hexagonal SnCN₂ (P6₃/mmc) | MACE-MPA-0 (machine-learned potential) | unit cell volume (Z = 2) 133.9 Å³
rhombohedral CdBiO₃ (R3) | r²SCAN | conventional cell volume (hexagonal axes, Z = 6) 432.3 Å³